Simulation summary

- hcp Au: DFT-PBEsol volume of the unit cell (2 atoms) 33.99 Å³
- PbZnTe$_{2}$ (C2/m): DFT-PBEsol volume of the unit cell 715.9 Å³, number of atoms in the cell 24
- Hf$_{2}$ZrTiSe$_{8}$ (C2/m): rev-vdW-DF2 cell volume 597.1 Å³, number of formula units Z 2
- Bi$_{2}$O$_{3}$ (R$\bar{3}$c): DFT-r2SCAN unit cell volume (hexagonal axes, 30 atoms) 484.7 Å³
- BaAg$_{2}$Se$_{2}$ (I4/mmm): PET-OMAD-S (machine-learned potential) volume of the unit cell 238.9 Å³, number of atoms in the cell 10
- In (Im$\bar{3}$m): DFT-PBE unit cell volume 55.56 Å³, number of atoms in the cell 2
- Tb$_{12}$FeCoBi$_{4}$ (Pm): DFT-PBE volume of the conventional unit cell (Z = 1) 508.0 Å³, volume per atom 28.22 Å³
- Ca$_{2}$ZnGe (Fm$\bar{3}$m): DFT-r2SCAN unit cell volume 381.8 Å³, number of atoms in the cell 16
- LiSbO3 (R-3c): DFT-r2SCAN unit cell volume (hexagonal axes) 310.6 Å³, number of atoms in the cell 30, volume per atom 10.35 Å³
- cubic ZrO$_{2}$ (Fm$\bar{3}$m): DFT-PBEsol unit-cell volume (Z = 4) 129.1 Å³, volume per atom 10.76 Å³
- ScTi$_{2}$Co$_{2}$ (I4/mmm): DFT-r2SCAN unit cell volume 157.8 Å³, number of atoms in the cell 10
- Sc$_{3}$Co$_{4}$Si$_{4}$ (Immm): DFT-r2SCAN unit-cell volume 311.7 Å³, number of formula units Z 2, volume per atom 14.17 Å³
- ordered ScIn$_{0.5}$Ga$_{0.5}$O$_{3}$ (P$\bar{3}$m1): DFT-r2SCAN unit-cell volume (10 atoms) 122.8 Å³
- CuAu-ordered In$_{0.5}$Ga$_{0.5}$Sb: DFT (LDA) volume of the conventional unit cell (4 atoms) 121.4 Å³
- In$_{3}$Bi$_{3}$Te$_{5}$Se (Cm): DFT-HSE06 unit cell volume (24 atoms) 822.4 Å³
- Ta$_{3}$NbP$_{8}$ (P1): MACE-MPA-0 (machine-learned potential) cell volume 191.6 Å³, number of formula units Z 1
- Fr$_{4}$Mg$_{2}$SeS$_{3}$ (Cm): DFT-r2SCAN unit cell volume 723.6 Å³, number of formula units Z 2, volume per atom 36.18 Å³
- ZrNb$_{4}$VN$_{6}$ (P3m1): PET-OMat-S (machine-learned potential) volume of the unit cell 130.8 Å³, number of formula units Z 1
- CsMgI$_{3}$ (P6$_{3}$/mmc): MACE-MPA-0 (machine-learned potential) cell volume (10 atoms) 430.7 Å³
- MnIn$_{22}$SiAs$_{8}$Se$_{24}$ (Cm): r²SCAN+rVV10 unit cell volume (Z = 2) 3236 Å³
- Zn$_{7}$PdSb$_{16}$F$_{64}$ (C2/m): rev-vdW-DF2 conventional cell volume 2628 Å³, number of formula units Z 2
- Li$_{3}$(CN$_{2}$)(OCN) (P3m1): DFT-HSE06 cell volume V (9 atoms) 104.6 Å³
- Cu$_{12}$In$_{3}$Sn (P4/mmm): r²SCAN+rVV10 volume of the unit cell (16 atoms) 218.7 Å³, volume per atom 13.67 Å³
- NbRuIrCu (Pmmm): SevenNet-l3i5 (machine-learned potential) (remark: doubtful: it relaxed to a cell whose proportions differ from the given one's by over 8%) unit cell volume 58.84 Å³, number of atoms in the cell 4